DFT-r2SCAN run on Pd6ZnZr (space group No. 123) finished: absorption of a small sphere in water (400 to 700 nm) = 9.3 μm²/μm³, absorption of a small sphere in water (700 to 1350 nm) = 4.8 μm²/μm³
DFT-r2SCAN run on Ca3(PO4)2 (space group P21/c) finished: energy above hull = 56 meV/atom, cohesive energy = 5.83 eV/atom, density = 2.53 g/cm³; vs observed: density = 2.81 g/cm³ (α, single crystal); Ca3(PO4)2 (phase not stated): cohesive energy = 7278 kJ/mol, or 5.8024 eV per atom (298 K, standard enthalpy of atomisation)